Simulation summary

Q: What does LDA+U give for CoPSe [P213, #198]?
A: The volume of the unit cell is 165.0 Å³ and the number of formula units Z is 4.

Task: estimate the GFN1-xTB (tight binding) result for zinc-blende GaN [F-43m, #216].
Answer: volume of the unit cell 103.3 Å³ and number of formula units Z 4